| crystal | functional | hole barrier from the film into the substrate [eV] | electron barrier from the substrate into the film [eV] |
|---|---|---|---|
| CuBr(110) (F-43m) deposited on CsPbF3(110) (Pm-3m) | r²SCAN+rVV10 with HSE06 band edges | -0.467 | -1.04 |